PBE run on NaLiAu (Pnma) finished: net magnetic moment = 0.00 μB per formula unit